We ran HSE06 hybrid DFT on tetragonal CaThN2 (space group I41/amd) and found that its total magnetic moment is 0.00 μB per formula unit.
We ran r2SCAN meta-GGA on rhombohedral YSc2S2 (space group R-3m) and found that its total magnetic moment is 0.76 μB/formula unit.
When trigonal Mn2ZnAs2 (space group P-3m1) is calculated with r2SCANh (remark: in its own antiferromagnetic order), the magnetic moment per formula unit is 0.00 μB.
When C10H10Cl6N2Os (space group Ibam) is calculated with r2SCAN+rVV10, the total spin moment is 0.00 μB/formula unit.
When orthorhombic LiAuS (space group Fddd) is calculated with r2SCAN+rVV10, the total spin moment is 0.00 μB per formula unit.
We ran r2SCAN meta-GGA on hexagonal LiBaIr (space group P-6m2) and found that its total spin moment is 0.00 μB/formula unit.
When monoclinic MnAsSe4 (space group C2/m) is calculated with HSE06 hybrid DFT, the net moment is 2.34 μB/formula unit.
We ran r2SCAN meta-GGA on cubic Li3N and found that its magnetic moment per formula unit is 0.00 μB.
When monoclinic Mg(ClO2)2 (space group P21/c) is calculated with r2SCAN+rVV10, the total magnetic moment per formula unit is 0.00 μB.
When rhombohedral Pb4Bi (space group R-3m) is calculated with optB86b-vdW, the magnetic moment is 0.00 μB/formula unit.
When trigonal LaCuS2 (space group P3m1) is calculated with r2SCAN meta-GGA, the magnetic moment is 0.00 μB/formula unit.
We ran r2SCAN meta-GGA on SmB2C2 (space group P4/mbm) (remark: 4f moments left out) and found that its magnetic moment is 0.00 μB per formula unit.
When monoclinic Co4GeSi3 (space group Pm) is calculated with DFT (PBE) (remark: another spin order may be lower), the total spin moment is 1.09 μB/formula unit.
When monoclinic CsCr(SO4)2 (space group C2/m) is calculated with r2SCAN+U (remark: the magnetic order is undecided), the total magnetic moment is 3.0 μB per formula unit.
We ran DFT (PBEsol) on Sc6MnZnN2 (space group R32) (remark: another spin order may be lower) and found that its net magnetic moment is 3.58 μB per formula unit.
We ran r2SCAN meta-GGA on cubic Ti6AuIn (space group Fm-3m) and found that its magnetic moment is 7.94 μB per formula unit.